Computed values

Crystal; Space group; Case; Theory; Remark; Result
O66.67Ge33.33 glass; -; point defect C_{Ge}, averaged over sites; HSE06; "this method failed its lab check; a learned potential made the glass"; "(+1/0) donor level above the valence band 1.03 eV; (+1/0) donor level below the conduction band 4.19 eV"
CaIn4SnSe8; R3m; -; r2SCAN+rVV10; metallic, and in good metals electrons carry most of the heat; "B/G 7.40; longitudinal acoustic velocity 3.45 km s⁻¹; transverse wave speed cT 1.17 km s⁻¹; Debye sound velocity vD 1.33 km s⁻¹; Debye temp. 130 K; minimum phonon thermal conductivity 0.35 W/m-K"
Ag2CdGeTe4; I-4; (112) surface, ending in 3 Te over Ag2CdGe, from the bulk band edges; r2SCAN+rVV10; -; surface electron affinity χ 4.99 eV
rhombohedral La5Y3As8; R-3m; -; r2SCAN+rVV10; -; theoretical bandgap 0.00 eV
Ag2Hg2P2Se7S; P1; -; PBEsol; -; "isotropic aggregate VP 3.001 km s⁻¹; transverse sound velocity vt of the polycrystalline aggregate 1.617 km s⁻¹; Debye temperature ΘD from the average sound velocity 186.9 K"
tetragonal Sc2RhIn; P4/mmm; -; r2SCAN; -; "EFG tensor eigenvalue Vzz for Sc 0.22 ×10²¹ V/m²; asymmetry parameter of the electric field gradient at Sc 0.00; magnitude of CQ(Sc) 1.20 MHz; highest nuclear quadrupole resonance frequency of scandium 0.256 MHz; EFG tensor eigenvalue Vzz for Rh 2.62 ×10²¹ V/m²; asymmetry parameter of the electric field gradient at Rh 0.00"
monoclinic V3O3(PO4)2; P2_1/c; -; r2SCAN+U shifted to the HSE06 gap; -; "theoretical onset–gap separation (E_onset − E_gap) 0.12 eV; direct-transition absorption onset at α = 10 × 10⁴ cm⁻¹ 3.91 eV; direct-transition absorption coefficient α(589 nm) 0.00 per μm; ideal PCE at 0.5 μm absorber thickness (direct transitions only) 11.9 %"
KCrV2O7; P2/c; -; r2SCAN+U; -; "rms vibrational amplitude of potassium along a single axis at T = 298 K 0.136 Å; rms vibrational amplitude of chromium along a single axis at T = 298 K 0.067 Å; rms vibrational amplitude of vanadium along a single axis at T = 298 K 0.070 Å; rms vibrational amplitude of oxygen along a single axis at T = 298 K 0.088 Å"